Task: estimate the r²SCAN result for tetragonal Ta₂NbIn (P4/mmm, No. 123).
Answer: energy above the ground-state hull 72 meV atom⁻¹, crystal binding energy relative to isolated atoms 6.17 eV/atom, DOS at E_F 0.45 per eV per atom, band value of the electronic specific heat coefficient 4.24 mJ/(mol K²), density ρ 12.75 g/cc and E_form (SOC) 0.003 eV/atom

Task: estimate the r²SCAN result for trigonal Hf₂Ni₃CuAl₂ (P3m1, No. 156).
Answer: energy above the ground-state hull 0.0 meV atom⁻¹, crystal binding energy relative to isolated atoms 5.31 eV/atom, DOS at E_F 0.29 per eV per atom, band value of the electronic specific heat coefficient 5.44 mJ/(mol K²), density ρ 9.38 g/cc and E_form (SOC) -0.593 eV/atom